Calculated properties

crystal & space group & case & theory & remark & result \\
\hline
Br3 K1 Yb1 & Pm$\bar{3}$m, No. 221 & (111) in-plane biaxial strain of +1.5% & GAM & 4f levels left out & theoretical E$_g$^dir 3.817 eV \\
Cd1 Te1 & - & [001]–[110] shear strain: +3% & HSE06 hybrid DFT & - & mean nearest-neighbour (NN) spacing 2.833 Å; minimum distance from Te to its nearest neighbors 2.833 Å; largest Te–ligand distance in the first coordination shell 2.851 Å \\